Formula; Space group; Functional; Remark; Result
HfCrSi₂C₄; P3m1, No. 156; DFT-PBEsol; doubtful: the cell is unstable against strain in DFT; "C11 330.4 GPa; C12 117.2 GPa; C13 110.7 GPa; C33 351.8 GPa; C44 -31.26 GPa"
Ti₂CrGe₆; C222, No. 21; DFT-r2SCAN; -; "elastic stiffness constant C11 226 GPa; elastic stiffness constant C12 36.7 GPa; elastic stiffness constant C13 42.7 GPa; elastic stiffness constant C22 221 GPa; elastic stiffness constant C23 46.3 GPa; elastic stiffness constant C33 280 GPa"
ZrOsSi; Pnma, No. 62; DFT-r2SCAN; -; "Os–Si nearest-neighbor distance 2.44 Å; Zr–Si nearest-neighbor distance 2.81 Å"
Ba₄BiTaO₈; Cmmm, No. 65; r²SCAN+D3(BJ); -; theoretical smallest valence-to-conduction band gap at the same k-point 2.547 eV